Calculated properties

| formula | symmetry | method | formation energy [eV per atom] |
|---|---|---|---|
| Li2Sn2S3 | C2/m | r2SCAN | -0.88 |
| ordered Nb0.5Ta0.5Ru2 | No. 38 | SevenNet-l3i5 (machine-learned potential) | -0.18 |
| NaBa3AuO6 (sodium barium gold oxide) | No. 167 | r2SCAN | -2.01 |
| Br2O2Sr2Zn | No. 12 | RPA@r2SCAN | -2.47 |